PBE+U gives AlGaCo₂O₅ (space group P6₃/mmc) a volume of the conventional unit cell (18 atoms) of 198.4 Å³ and a volume per atom of 11.02 Å³. r2SCAN gives In₂Pd₃Sr (space group P6/mmm) a volume of the conventional unit cell (6 atoms) of 126.8 Å³. HSE06 gives ScSeO (space group P-1) a volume of the conventional unit cell of 113.3 Å³ and a number of atoms in the cell of 6. PBE gives hcp Ti a volume of the conventional unit cell of 34.70 Å³ and a number of atoms in the cell of 2. r2SCAN predicts that CdGe2 (space group R-3m) has a volume of the conventional unit cell (hexagonal axes, Z = 3) of 201.2 Å³. PBEsol gives RuNbTa (space group Fmmm) a volume of the conventional unit cell (Z = 8) of 404.6 Å³. GFN1-xTB (tight binding) predicts that Al₄AsP₃ (space group P-43m) has a volume of the conventional unit cell of 171.4 Å³ and a number of formula units Z of 1. Stillinger-Weber (force field) gives Cd3HgS3Se (space group Pm) a volume of the conventional unit cell of 204.9 Å³ and a number of atoms in the cell of 8. r2SCAN+rVV10 predicts that AlN (space group Fm-3m) has a volume of the conventional unit cell of 65.60 Å³ and a number of formula units Z of 4. HSE06 gives ThCu₂K₂S₄ (space group C2/m) a volume of the conventional unit cell of 421.7 Å³ and a number of atoms in the cell of 18. r2SCAN+rVV10 predicts that ZrHfSe₄ (space group C2/m) has a volume of the conventional unit cell of 305.0 Å³ and a number of formula units Z of 2. SevenNet-l3i5 (machine-learned potential) predicts that InCd₂NaS₄ (space group Fmm2) has a volume of the conventional unit cell of 854.7 Å³ and a number of atoms in the cell of 32. PBE gives IrO₂ (space group P4₂/mnm) a volume of the conventional unit cell (Z = 2) of 65.00 Å³. MS2 gives ZnCuRhAu (space group F-43m) a volume of the conventional unit cell (16 atoms) of 219.1 Å³. r2SCAN predicts that PtNiMo₂ (space group Pmm2) has a volume of the conventional unit cell of 56.56 Å³ and a number of formula units Z of 1. rVV10 gives GaAl₃Se₈ (space group P1) a volume of the conventional unit cell of 318.0 Å³, a number of formula units Z of 1 and a volume per atom of 26.50 Å³. r2SCAN gives Ag₄Sc (space group I4/m) a volume of the conventional unit cell (Z = 2) of 177.5 Å³ and a volume per atom of 17.75 Å³. PBE gives Ti₂CaSrO₆ (space group I-42m) a volume of the conventional unit cell of 236.2 Å³ and a number of formula units Z of 2. PET-OMat-S (machine-learned potential) predicts that AgYSe₂ (space group P2₁2₁2₁) has a volume of the conventional unit cell of 401.7 Å³ and a number of atoms in the cell of 16. PBEsol gives Ni₂IrGeSi₂ (space group Pm) a volume of the conventional unit cell of 151.3 Å³ and a number of atoms in the cell of 12. r2SCAN gives Ta₄TiSr₃O₁₅ (space group Pc) a volume of the conventional unit cell of 611.8 Å³ and a number of atoms in the cell of 46. LDA predicts that SiGa (space group I-4m2) has a volume of the conventional unit cell of 64.47 Å³, a number of atoms in the cell of 4 and a volume per atom of 16.12 Å³. MACE-MPA-0 (machine-learned potential) gives AuSn (space group Cmcm) (remark: doubtful: it relaxed to a cell whose proportions differ from the given one's by over 8%) a volume of the conventional unit cell (8 atoms) of 182.0 Å³. HSE06 gives antifluorite Li₂Se a volume of the conventional unit cell of 214.3 Å³ and a number of formula units Z of 4.